DFT (PBEsol) predicts that Cs₂CuNbS₄ [No. 70] has a cell volume of 1904 Å³ and a number of formula units Z of 8.
MEAM (force field) predicts that Mn₂Fe₄Co [No. 5] has a cell volume of 165.1 Å³ and a number of atoms in the cell of 14.